First-principles data

According to r2SCAN+rVV10, zinc-blende CuCl (F-43m) has a conventional cell volume of 150.9 Å³ and a number of atoms in the cell of 8. According to MACE-MPA-0 (machine-learned potential), Hf2 N8 Si3 Zr1 (#1) has a conventional cell volume of 164.0 Å³, a number of formula units Z of 1 and a volume per atom of 11.71 Å³. According to DFT-r2SCAN, Cd1 Rb3 Sn4 (#59) has a conventional cell volume of 650.9 Å³, a number of formula units Z of 2 and a volume per atom of 40.68 Å³. At the DFT-r2SCAN level, FeNi6Cu (P4/mmm) shows a conventional cell volume (8 atoms) of 86.06 Å³. At the r2SCAN+rVV10 level, ZrSe2 (R-3m) shows a conventional cell volume (hexagonal axes, Z = 3) of 237.9 Å³. At the DFT-r2SCAN level, manganese orthogermanate (Mn₂GeO₄) (#227) shows a conventional cell volume (56 atoms) of 620.5 Å³ and a volume per atom of 11.08 Å³. At the DFT-HSE06 level, ErAlSi2 (P-3m1) shows a conventional cell volume of 153.7 Å³ and a number of atoms in the cell of 8. According to PET-OMat-S (machine-learned potential), AgF (Pm-3m) has a conventional cell volume (2 atoms) of 27.70 Å³ and a volume per atom of 13.85 Å³. At the HSEsol level, Nb1 O4 Sr2 (#139) shows a conventional cell volume of 198.2 Å³, a number of formula units Z of 2 and a volume per atom of 14.15 Å³. At the DFT-r2SCAN level, Al2 Ga1 N3 (#21) shows a conventional cell volume (Z = 4) of 257.7 Å³ and a volume per atom of 10.74 Å³. According to DFT-PBE, Bi1 In1 Ni2 (#71) has a conventional cell volume (Z = 2) of 141.9 Å³ and a volume per atom of 17.74 Å³. At the DFT (LDA) level, cesium lead tribromide (CsPbBr₃) (#140) shows a conventional cell volume of 742.9 Å³, a number of formula units Z of 4 and a volume per atom of 37.14 Å³. At the DFT-r2SCAN level, ordered Si₀.₅Ge₀.₅ (#186) shows a conventional cell volume (8 atoms) of 170.3 Å³. At the DFT-PBEsol level, epsilon-FeSi (P213) shows a conventional cell volume of 85.23 Å³ and a number of atoms in the cell of 8. According to PET-OMat-S (machine-learned potential), Cu1 Li2 Sb1 (#216) has a conventional cell volume of 254.5 Å³ and a number of formula units Z of 4. According to LAK, rock salt thorium monocarbide (#225) has a conventional cell volume (Z = 4) of 158.6 Å³.